rock-salt RbCl in Fm-3m was studied in RPBE, where its cell volume equals 329.9 Å³ and its number of formula units Z equals 4.
Hf2ZrNbS8 in Pm was studied in rVV10, where its unit-cell volume equals 264.1 Å³ and its number of formula units Z equals 1.
Within r2SCAN+U, BeMoO4 in I-4 is found to have a unit cell volume of 227.5 Å³ and a number of atoms in the cell of 12.
Within PBEsol, the zirconium titanium silicide ZrTiSi2 in Pmn21 is found to have a volume of the unit cell (8 atoms) of 127.4 Å³.
Sn3C2Ge in P3m1 was studied in PBEsol, where its unit cell volume equals 232.2 Å³ and its number of formula units Z equals 2.
Within r2SCAN+D3(BJ), the mercury zinc sulfide Hg4ZnS5 in I-4m2 is found to have a cell volume (20 atoms) of 484.4 Å³.
Te in Pm-3m was studied in r2SCAN, where its unit cell volume (1 atom) equals 32.12 Å³ and its volume per atom equals 32.12 Å³.
zinc-blende ZnS was studied in RPBE+D4+SOC, where its unit-cell volume equals 154.1 Å³ and its number of atoms in the cell equals 8.
2H β-GaSe was studied in MACE-MPA-0+D3(BJ) (machine-learned potential), where its unit cell volume (8 atoms) equals 198.7 Å³.
the cadmium rhodium sulfide CdRh2S4 in Fd-3m was studied in r2SCAN, where its volume of the unit cell (Z = 8) equals 1062 Å³.
LaMgNiFeO6 in Pc was studied in r2SCAN+U, where its unit-cell volume equals 213.0 Å³ and its number of formula units Z equals 2.
Within r2SCAN, the lutetium scandium tantalum oxide LuScTa2O8 in I-4m2 is found to have a unit-cell volume (Z = 2) of 325.2 Å³.
Within r2SCAN+rVV10, C12H8Br2CoN4 in Pnnm is found to have a unit cell volume (54 atoms) of 677.2 Å³.
Zn2SiGePAs3 in P1 was studied in MACE-MPA-0+D3(BJ) (machine-learned potential), where its conventional cell volume equals 170.2 Å³ and its number of atoms in the cell equals 8.
SrPb3 intermetallic in Pm-3m was studied in MACE-MPA-0 (machine-learned potential), where its unit cell volume equals 128.5 Å³ and its number of formula units Z equals 1.
Within r2SCAN, the indium aluminum fluoride InAlF4 in Pnma is found to have a volume of the conventional unit cell of 325.9 Å³ and a number of formula units Z of 4.
the tantalum telluride TaTe4 in P4/ncc was studied in r2SCAN+rVV10, where its unit cell volume (60 atoms) equals 1776 Å³.
Within MACE-MPA-0 (machine-learned potential), the tantalum nickel germanide Ta2NiGe in P21/m is found to have a unit-cell volume of 122.6 Å³ and a number of formula units Z of 2.
CaYNH2 in P-6m2 was studied in rev-vdW-DF2, where its unit-cell volume equals 105.8 Å³, its number of formula units Z equals 1 and its volume per atom equals 21.17 Å³.
Within PBE, WAu intermetallic in Pm-3m is found to have a cell volume (2 atoms) of 33.78 Å³ and a volume per atom of 16.89 Å³.
Within PBE, Ca(OH)2 in P-3m1 is found to have a volume of the conventional unit cell (5 atoms) of 56.80 Å³.
Sr3SnTe4 in R-3m was studied in HSE06, where its cell volume V (hexagonal axes) equals 873.1 Å³ and its number of atoms in the cell equals 24.
Within SCAN+rVV10, Ca2Os2SiGeC in Cm is found to have a unit cell volume of 245.0 Å³ and a number of formula units Z of 2.
Within LDA, HfCrAl6 intermetallic in P4/mmm is found to have a volume of the conventional unit cell (8 atoms) of 120.8 Å³ and a volume per atom of 15.10 Å³.
the rubidium telluride Rb2Te5 in C2/m was studied in PBEsol, where its conventional cell volume (Z = 2) equals 529.9 Å³.
SrMg2In2 in I4/mmm was studied in r2SCAN+rVV10, where its unit cell volume (10 atoms) equals 277.5 Å³.
AlB2N3 in Cm was studied in PBE, where its unit-cell volume equals 229.5 Å³, its number of atoms in the cell equals 24 and its volume per atom equals 9.563 Å³.
LiAl in P4/mmm was studied in PET-OMat-S (machine-learned potential), where its volume of the conventional unit cell (Z = 1) equals 30.88 Å³ and its volume per atom equals 15.44 Å³.
the barium strontium chromium oxide BaSrCr2O6 in P63/mmc was studied in PBE+U, where its unit-cell volume equals 257.0 Å³ and its number of formula units Z equals 2.
GaAl2BN4 in Pm was studied in PBE, where its cell volume (8 atoms) equals 77.12 Å³.
Re2S2SeTe in P3m1 was studied in rev-vdW-DF2, where its conventional cell volume equals 118.4 Å³, its number of formula units Z equals 1 and its volume per atom equals 19.74 Å³.
Within r2SCAN, Pt4AlGa in Pmc21 is found to have a unit cell volume (12 atoms) of 177.2 Å³.